{"formula": "monoclinic K3Yb(SO4)3", "sg": "Cc", "xc": "r2SCAN meta-GGA", "energy above the ground-state hull [meV atom⁻¹]": 0.0, "cohesive energy of the solid [eV/atom]": 4.62, "mass per unit volume [g/cm³]": 3.33, "E_form (SOC) [eV/atom]": -2.127}
{"formula": "orthorhombic KPdUSe3", "sg": "Cmcm", "xc": "r2SCAN+rVV10", "energy above the ground-state hull [meV atom⁻¹]": 0.0, "cohesive energy of the solid [eV/atom]": 4.53, "mass per unit volume [g/cm³]": 6.73, "E_form (SOC) [eV/atom]": -1.289}
{"formula": "monoclinic Tl2Zn2CrSe4", "sg": "C2/m", "xc": "r2SCAN+rVV10", "energy above the ground-state hull [meV atom⁻¹]": 55, "cohesive energy of the solid [eV/atom]": 3.15, "mass per unit volume [g/cm³]": 6.89, "E_form (SOC) [eV/atom]": -0.600}
{"formula": "monoclinic Na2NpPuN4", "sg": "P2/m", "xc": "r2SCAN meta-GGA", "energy above the ground-state hull [meV atom⁻¹]": 0.0, "cohesive energy of the solid [eV/atom]": 4.69, "mass per unit volume [g/cm³]": 8.21, "E_form (SOC) [eV/atom]": -1.134}